tetragonal Zn5SeS4 in I-4m2, #119, Se_i, in the growth that favours it most by r2SCAN with HSE06 band edges => formation energy with Fermi level in mid gap 2.82 eV
orthorhombic Sc4RhZn3 in Pmmm, #47 by r2SCAN => nearest neighbours (Sc–Rh) 2.77 Å, nearest neighbours (Sc–Zn) 2.84 Å
monoclinic PaSiO4F in C2/m, #12 by HSE06 => computed least direct gap 4.64 eV, computed band gap with spin-orbit coupling 4.53 eV, computed least direct gap with spin-orbit coupling 4.56 eV
spinel CdIn2O4 in Fd-3m, +1% uniaxial strain along [001], other dimensions held by PBE0 (remark: without LO-TO splitting) => highest zone-center phonon 604 cm-1
orthorhombic YMoO3 in Pnma, #62 by PBEsol+DMFT at 600 K, paramagnetic => largest instantaneous local moment along one axis by DMFT 2.86 μB, paramagnet's largest lasting local moment along one axis by DMFT 2.67 μB, gap of the paramagnet by DMFT 1.5 eV
tetragonal HfPd5Ge in P4/mmm, #123 by r2SCAN => plasma frequency 2.94 eV, rms Fermi velocity 5.30 ×10⁵ m/s, resistivity times mean free path 36.6 ×10⁻¹⁶ Ω m², lowest plasma frequency 2.84 eV, highest plasma frequency 2.98 eV, resistivity times mean free path along best axis 34.4 ×10⁻¹⁶ Ω m²
Sc4AsSb3 in Cmmm by PBEsol (remark: without LO-TO splitting) => highest zone-center phonon 263 cm-1
Sc2MnCuPb4 in Amm2 by GAM => density of states within about 0.2 eV of the Fermi level 0.691 states/eV per atom, spin polarisation near the Fermi level -21.63 %, largest spin moment on one atom 3.718 μB